AlCuSeTe (Cc, #9), silicon-on-aluminum substitution (Si(Al)), under the most favorable growth conditions for the defect by r²SCAN with HSE06 band edges => ΔHf (EF = E_VBM + Eg/2) 1.16 eV
Cu2In3Sr3 (C2/m, #12) by r2SCAN => mean Bader basin volume V_Bader of Sr 21.7 Å3, mean Bader basin volume V_Bader of Cu 21.6 Å3, mean Bader basin volume V_Bader of In 38.8 Å3
HfMn2 (P6_3/mmc, #194) by r2SCAN => dω_max/dP 4.1 cm-1/GPa, Grüneisen parameter γi of the highest-wavenumber mode 1.20, smallest Gruneisen parameter of phonon modes at 50 cm-1 and above 0.6, modulus of volume elasticity 94 GPa
Lu5O4Y3 (C2, #5) by r2SCAN => heat of formation -2.0 eV/atom
B12H12Hg2 (P2_1/c, #14) by r2SCAN => volume per atom 11 Å3/atom
CdS0.375Se0.5625Te0.0625/GaSb on GaSb(110) by HSE06 + spin-orbit coupling (remark: this method failed a lab check: barrier for electrons) => conduction band offset Ec(GaSb) − Ec(CdS0.375Se0.5625Te0.0625) 0.674 eV
KBa2CaHf3TaO12 (P1) by r2SCAN => shear modulus 96 GPa, tensile modulus 238 GPa
InIrMg2O6 (R3, #146) by r²SCAN and HSE06 => low-frequency dielectric constant 14
AgAl2CuS4 (I-42m, #121), aluminum on the copper site (Al(Cu)) by r²SCAN with HSE06 band edges (remark: further charges may be stable) => spectral width of the emission at room temperature (h⁺ capture, initial q = 0) 0.47 eV
Ca2LaY (P4mm, #99) by r2SCAN => Ca 3d partial density of states at the Fermi level per eV per Ca atom 0.34, La 5d partial density of states at the Fermi level per eV per La atom 0.87, La 4f partial density of states at the Fermi level per eV per La atom 0.057, Y 4d partial density of states at the Fermi level per eV per Y atom 0.49
monoclinic sodium nickel oxide, 600 K by r²SCAN+U => a-axis phonon thermal conductivity κph 5.8 W/mK, κL along b 14 W/mK, c-axis lattice thermal conductivity 3.9 W/mK
Rb3Te2Se (P3) by r2SCAN => orientationally averaged effective hole mass (harmonic average) 1.485 m0
LiNaO6P2 (C2/c, #15) by r²SCAN shifted to the HSE06 gap => static refractive index n(0) 1.56, high-frequency dielectric constant 2.42, real part of the complex refractive index at 589 nm 1.57, long-wavelength Δn 0.022, Δn(589 nm) 0.022, V-number 85
C4GaNb8 (C2/m, #12) by r2SCAN => r2SCAN plasma frequency 2.80 eV, r2SCAN resistivity of a square wire of width 8 nm at room temperature 65.3 uOhm cm, ρph(77 K) from Ziman's formula with r2SCAN 9.32 uOhm cm, τ_Drude (300 K, r2SCAN) 8.1 fs, temperature coefficient of the phonon-limited resistivity at room temperature in r2SCAN 0.398 % per K, electrical resistivity anisotropy ratio (max/min) 2.18
C8H8AgN3O3 (P-1) by r²SCAN+rVV10 => main component Vzz of the EFG tensor at Ag -10.9 ×10²¹ V/m², EFG asymmetry parameter η at the Ag site 0.31
F8LaSb (P2_1/m, #11), 121Sb Mössbauer resonance by r2SCAN => δ(Sb) relative to InSb 10.07 mm/s, eQV_zz(Sb) 2.63 mm/s, main component Vzz of the EFG tensor at Sb -6.00 ×10²¹ V/m², EFG asymmetry parameter η at the Sb site 0.30